{"compound": "orthorhombic YBO₂Se", "space_group": "Cmc2₁, orthorhombic", "method": "G0W0+BSE", "lowest direct exciton binding energy [eV]": 0.703, "lowest bright exciton energy [eV]": 3.998, "real part of the complex refractive index at 589 nm with excitonic effects": 2.068}
{"compound": "WPtNi", "space_group": "I4mm", "method": "DFT (r2SCAN)", "unit cell dimension a [angstrom]": 2.723, "unit-cell parameter c [angstrom]": 11.17, "density [g/cm³]": 17.54, "average nearest-neighbor distance [angstrom]": 2.617, "minimum interatomic distance [angstrom]": 2.586}